Simulation summary

PtRb2Br2Cl4 (No. 139) was studied in r2SCAN+rVV10, where its valence-band separation Ev1 − Ev2 equals 0.00 eV.

Within r2SCAN meta-GGA, PdRhZr4 (No. 65) is found to have an imaginary dielectric function ε2 (interband only) at 3 eV of 14 and an imaginary dielectric function ε2 (interband only) at 5 eV of 12.

Within r2SCAN+rVV10, PS (No. 14) is found to have a distance to the convex hull of 0.0 meV atom⁻¹, an atomisation energy per atom of 3.49 eV per atom and a volumetric mass density of 2.18 g/cm^3. In experiments on PS (phase not stated), the density is 2.22 g/cm³ (298 K).

Within HSE06 hybrid DFT, Al2PtIrMg4 (No. 187) (+2% biaxial strain in the (0001) plane, other dimensions held) (remark: doubtful) is found to have an energy difference ΔE with respect to the unstrained lattice of 11.62 meV atom⁻¹.

Co2Fe7 (No. 164) was studied in r2SCAN meta-GGA, where its net magnetic moment μ equals 2.45 Bohr magnetons per atom.

Within r2SCAN meta-GGA, Nb3Ga on a β-Ga2O3(001) substrate is found to have an energy per unit interface area of 0.45 J/m^2.

Within r2SCAN+U, VTaGaO6 (No. 102) is found to have an E_f of -2.66 eV per atom.

Within r2SCAN meta-GGA, rock-salt indium phosphide is found to have a bare intraband plasma frequency ħω_p of 6.16 eV, a lowest plasmon energy of 1.41 eV, an optical transparency window width ΔE above the plasmon of 0.36 eV, a solar absorptance at zero transmittance of 43 %, a VLT (10 nm film) of 20 % and an average interband dielectric loss factor ε″ over the 800–2500 nm band of 0.74.